First-principles data

## LaCeH2Se2 (space group P-6m2)
r2SCAN meta-GGA results
magnetic moment per atom: 0.00 μB/atom

## Ag2NpO4 (space group C2/m)
r2SCAN+U results
magnetic moment per atom: 0.00 μB/atom

## MnAu$_4$Mg$_3$ (space group I4/mmm), under biaxial strain of +0.75% in the (001) plane
r2SCAN meta-GGA results
magnetic moment per atom: 0.54 μB/atom

## TaSeS (space group P3m1)
optB88-vdW results
magnetic moment per atom: 0.00 μB/atom

## Cr$_2$VNb$_2$N$_5$ (space group P-1), P-1 atomic arrangement
HISS results
magnetic moment per atom: 0.70 μB/atom

## Y$_5$Si$_3$ (space group P6$_3$/mcm)
revTPSS results
magnetic moment per atom: 0.00 μB/atom

## L12 YPd$_3$
RPBE results
magnetic moment per atom: 0.00 μB/atom

## Ca2RhO3 (space group Immm)
r2SCAN meta-GGA results
magnetic moment per atom: 0.17 μB/atom

## V$_2$WSi$_6$ (space group C222)
r2SCAN meta-GGA results
magnetic moment per atom: 0.00 μB/atom

## Rb$_5$AmO$_4$ (space group Pmmn)
r2SCAN+rVV10 results
magnetic moment per atom: 0.00 μB/atom

## V$_2$RuPt (space group I4/mmm)
r2SCAN meta-GGA results
magnetic moment per atom: 0.00 μB/atom

## WMn$_5$ (space group F-43m)
r2SCAN meta-GGA results
magnetic moment per atom: 0.00 μB/atom

## TlGe$_3$SbTe$_5$ (space group R3m)
r2SCAN+rVV10 results
magnetic moment per atom: 0.00 μB/atom

## Fe3Zn5 (space group Cmmm)
r2SCAN meta-GGA results
magnetic moment per atom: 0.91 μB/atom

## Mn$_3$Ta$_2$O$_8$ (space group I4$_1$/a)
DFT-LDA results
remark: in its own antiferromagnetic order
magnetic moment per atom: 0.00 μB/atom

## MnCo$_4$ (space group I4/mmm)
r2SCAN meta-GGA results
magnetic moment per atom: 2.20 μB/atom

## Ca$_5$Hg$_7$O$_{12}$ (space group C2/c)
r2SCAN0 results
magnetic moment per atom: 0.00 μB/atom

## NbOsBe$_2$ (space group Fm-3m)
r2SCAN meta-GGA results
magnetic moment per atom: 0.00 μB/atom

## PtAg$_2$F (space group R-3m)
r2SCAN meta-GGA results
magnetic moment per atom: 0.00 μB/atom

## Th3As5S (space group Pmmn)
r2SCAN meta-GGA results
magnetic moment per atom: 0.00 μB/atom

## MgCu$_3$O$_4$ (space group Cmmm)
DFT (PBEsol) results
magnetic moment per atom: 0.16 μB/atom

## Ni$_2$Cu (space group P-3m1)
DFT (PBEsol) results
magnetic moment per atom: 0.28 μB/atom

## V5Ge3C (space group P63/mcm)
r2SCAN meta-GGA results
magnetic moment per atom: 0.00 μB/atom

## Ba$_4$Sc$_3$O$_{10}$ (space group I4/mmm)
r2SCAN meta-GGA results
magnetic moment per atom: 0.18 μB/atom